Simulation summary

* CsBiS2 (R3m), on the lattice of CsBiSe2: GW (G0W0@r²SCAN) computed bandgap 1.9 eV; vs lab value: unstrained CsBiS2 (γ): band gap 1.1 eV